Simulation summary

Task: estimate the ensemble Monte Carlo (on r2SCAN's valleys corrected by HSE06) result for γ′-GaSe (R-3m) (bands: hse06, direction: fastest, kelvin: 300, field: 100, length: 50).
Answer: MC-simulated electron mobility μ_n along the applied field 910 cm²/(V s)